Computed values

Ni3O4 (Cmmm) by HSE06 fit to orders, Monte Carlo (remark: classical, and 549 K with the quantum factor) -> Néel point from a fit to magnetic orders with the HSE06 hybrid functional 275 K